{"compound": "bismuth monosulfide", "space_group": "P-3m1, trigonal", "method": "rev-vdW-DF2", "unit cell volume (Z = 6) [Å³]": 328.7}
{"compound": "Cu", "space_group": "R-3m", "method": "HSE12", "cell volume (hexagonal axes) [Å³]": 108.2, "number of atoms in the cell": 9, "volume per atom [Å³]": 12.02}